Crystal	Symmetry	System	Method	Remark	Result	expt.
Tl2PtI4	P4/mmm, no. 123	-	r²SCAN+rVV10 shifted to the HSE06 gap	-	calculated absorption onset energy minus bandgap 1.54 eV; absorption threshold for vertical transitions at α = 10 μm⁻¹ 3.49 eV; 589 nm absorption coefficient due to k-conserving transitions 0.030 per μm; ideal solar cell efficiency η (thickness L = 0.5 μm, direct absorption) 3.7 %	-
L10 TiRh	-	-1% biaxial strain in the (001) plane	r2SCAN	-	lattice constant a 2.912 Å; lattice constant c 3.455 Å; density 8.548 g/cm3; mean distance to the closest neighbouring atom 2.687 Å; d_min(Ti–first shell) 2.687 Å; longest center-to-vertex distance in the Ti coordination polyhedron 2.912 Å	unstrained TiRh (phase not stated): density = 8.31 g/cm³; unstrained TiRh (tetragonally distorted CsCl type, P4/mmm): a = 2.95, c = 3.36 Å
LuIr2	Fd-3m	-	PBEsol + SOC	-	plasma frequency ω_p 2.3 eV; RMS Fermi speed 0.20 ×10⁶ m/s; total DOS at the Fermi level (both spins) 0.84 per eV per atom; total e–ph coupling constant 0.55; transport e-ph coupling strength (λ_tr) 0.62; λ_tr-weighted median phonon energy 12 meV	-
ordered Cd0.25Zn0.75S0.625Se0.375	P3m1, no. 156	-	AM05	-	calculated VBM–CBM gap 0.83 eV	-
Ba2SrGa2Al3	P63/mmc	-	r2SCAN	-	n(Ba 5p) per atom summed over filled states 5.9; barium 5p band centre (filled states only, Fermi level at zero) -13.42 eV; n(Ga 4s) per atom summed over filled states 1.4; gallium 4s band centre (filled states only, Fermi level at zero) -5.46 eV; n(Ga 4p) per atom summed over filled states 2.8; gallium 4p band centre (filled states only, Fermi level at zero) -1.58 eV	-
AgCo3(HPO4)2(PO4)	C2/c, no. 15	-	r²SCAN+U	-	zz component of the Ag electric-field-gradient tensor in its principal axis system 7.82 ×10²¹ V/m²; EFG asymmetry parameter η at the Ag site 0.65; zz component of the H electric-field-gradient tensor in its principal axis system 1.48 ×10²¹ V/m²; EFG asymmetry parameter η at the H site 0.31; magnitude of C_Q(H) 0.102 MHz; max. NQR freq. (H) 0.085 MHz	-
ScCu2	I4/mmm	-	r²SCAN0	-	formation enthalpy -0.25 eV atom⁻¹	-
CuAu4Ge	C2/m, no. 12	-	r2SCAN	-	⟨ε_2^inter⟩ (800–2500 nm) 39	-
BaGaSb3	Cc, no. 9	-	r²SCAN+rVV10	-	shear modulus 11.4 GPa; Young's modulus of elasticity 30.5 GPa; Poisson's ratio ν 0.34; density 5.60 g/cm3; bulk modulus B 31.6 GPa; elastic anisotropy (universal index) 2.8	-
RbLuSe2(0001) (R-3m) on top of CuInSe2(101) (I-42d)	-	-	r²SCAN+rVV10 with HSE06 band edges	-	valence-band offset (film minus the substrate) 0.68 eV; conduction-band offset (film minus the substrate) 2.60 eV	-
KGaSe3	P1, no. 1	-	HSE06	-	calculated direct band gap 2.82 eV; calculated electronic band gap E_g with SOC included 2.66 eV	-
Pb3TiO5	P21	-	r2SCAN	-	m_e* (15° from [10−1]) 0.88 mₑ; effective mass of electrons along the crystallographic b axis 1.0 mₑ; m_e* (17° from [101]) 1.7 mₑ	-
Y5Co2Pd	I4/mcm, no. 140	-	r2SCAN	-	density of states at the Fermi energy 0.79 per eV per atom	-
YRhSb	P-62m, no. 189	(30-32) slab	r2SCAN	-	γ_surf 1.03 J/m²	-
LiPbSb	F-43m, no. 216	-	PET-MAD-S 1.6 (machine-learned potential)	without LO-TO splitting	highest phonon wavenumber at q = 0 (without LO–TO splitting) 172 cm⁻¹	-
SrMgSSe	R3m, no. 160	-	PBEsol	-	calculated minimum direct energy gap 2.641 eV	-